Task: estimate the r2SCAN meta-GGA result for the 121Sb Mössbauer spectrum of palladium platinum antimonide Pd₂PtSb₄ [C2/m, No. 12].
Answer: mean isomer shift against InSb -1.00 mm/s

Q: What does r2SCAN+rVV10 give for the 121Sb Mössbauer spectrum of palladium platinum antimonide PdPtSb₆ [C2/m, No. 12]?
A: The mean isomer shift against InSb is -1.54 mm/s.

Task: estimate the r2SCAN+rVV10 result for the 121Sb Mössbauer spectrum of barium gold antimonide BaAu₂Sb₂ [P4/nmm, No. 129].
Answer: mean isomer shift against InSb -0.73 mm/s

Task: estimate the r2SCAN meta-GGA result for the 121Sb Mössbauer spectrum of titanium iron nickel antimonide Ti₂FeNiSb₂ [R3m, No. 160].
Answer: mean isomer shift against InSb 2.91 mm/s

Q: What does r2SCAN meta-GGA give for the 121Sb Mössbauer spectrum of calcium platinum copper antimonide Ca₂Pt₃CuSb₄ [P4̄m2, No. 115]?
A: The mean isomer shift against InSb is 0.58 mm/s.

Task: estimate the r2SCAN+rVV10 result for the 121Sb Mössbauer spectrum of barium manganese antimonide BaMnSb₂ [I4/mmm, No. 139].
Answer: mean isomer shift against InSb 0.00 mm/s

Q: What does r2SCAN meta-GGA give for the 121Sb Mössbauer spectrum of Ca2Pd4Sb3As [P-4m2]?
A: The mean isomer shift against InSb is 0.94 mm/s.

Task: estimate the r2SCAN meta-GGA result for the 121Sb Mössbauer spectrum of Ba2Rh4InSb3 [P-4m2].
Answer: mean isomer shift against InSb 1.39 mm/s

Task: estimate the r2SCAN meta-GGA result for the 121Sb Mössbauer spectrum of EuPd2Sb2 [P4/nmm].
Answer: mean isomer shift against InSb 0.42 mm/s